Simulation summary

Task: estimate the r2SCAN+rVV10 result for RbSnAsSe3 (#8).
Answer: unit cell volume (Z = 2) 381.8 Å³ and volume per atom 31.82 Å³